First-principles data

At the DFT-r2SCAN level, ZrCo6Si6 (zirconium cobalt silicide) in P6/mmm, hexagonal shows a magnetic moment of 0.00 μB per atom.
According to r2SCAN+U+rVV10, MoO(HSO4)(SO4) in P21/c has a shear modulus of 27.7 GPa, a Young's modulus of 68.3 GPa, a Poisson ratio of 0.23, a density of 3.28 g/cm³, a hydrostatic bulk modulus of 37.5 GPa and a universal anisotropy index of 2.1.
At the DFT-PBEsol level, ScZrNi4Al2 in P-6m2 shows a calculated band gap of 0.00 eV.
According to r2SCAN+U, CaCoF5 (calcium cobalt fluoride) in C2/m, monoclinic has a calculated band gap of 2.86 eV.
According to r2SCAN+rVV10, a film of CrB-type nickel monoboride (111) on cubic gallium phosphide (110) has a shortest distance across of 1.95 Å and an interface dipole of 0.65 eV.
At the r2SCAN+U level, CuFeO2 (copper iron oxide) in I-4m2, tetragonal shows a shear modulus of 16 GPa and a Young's modulus of 47 GPa.
At the r2SCAN+D3(BJ) level, Pt1 Se2 Te2 Zr1 in P3m1, trigonal (remark: without LO-TO splitting) shows a highest zone-center phonon of 243 cm⁻¹.
At the diffusion Monte Carlo on cohesion (with LDA's fixed nodes, against r2SCAN) level, B1 SrTe shows a correction by diffusion Monte Carlo to the cohesive energy of 0.00 eV per atom.
At the DFT-r2SCAN level, ZrRh2Zn in Fm-3m shows a states at the Fermi level per eV per atom of its element (Zr 4d) of 0.27, a states at the Fermi level per eV per atom of its element (Rh 4d) of 0.13 and a states at the Fermi level per eV per atom of its element (Zn 3d) of 0.003.
At the DFT-PBEsol level, intermetallic BaLaZn2Ga2 in P-3m1, trigonal shows a lowest optical phonon at the zone centre (negative if imaginary) of 50.06 cm⁻¹, a resistivity from phonons at 300 K (in the basal plane) of 37.13 μΩ cm, a resistivity from phonons at 300 K (along c) of 119.2 μΩ cm, an electron-phonon coupling constant λ of 0.369 and an electrons' mean free path at 300 K of 6.590 nm.
According to r2SCAN+rVV10, P4S7 in P21/c has a formation energy of -0.22 eV per atom. Experiment gives it a formation enthalpy of -323.3 kJ/mol (298 K).
According to optPBE-vdW, Si1 Sn1 Ti2 in I-4m2, tetragonal has a lowest optical phonon at the zone centre (negative if imaginary) of 117.3 cm⁻¹.
According to DFT-r2SCAN, CsCoNp2S4 (cesium cobalt neptunium sulfide) in Cmcm, orthorhombic has a magnetic moment of 0.00 μB per atom.
According to DFT-PBEsol, intermetallic Sc2NiAg in Fm-3m, cubic has an elastic constant C44 of 38.84 GPa, a Poisson's ratio (Hill average) of 0.354, a longitudinal speed of sound in a polycrystal of 4.951 km/s, a transverse speed of sound in a polycrystal of 2.350 km/s and an elastic Debye temperature of 304.3 K.
At the MVS level, C1 Ge2 in I-4m2, tetragonal shows a calculated smallest direct gap of 0.227 eV.
According to DFT-r2SCAN, titanium on top of AlGaSb2(001) has an interface energy of -0.03 J/m².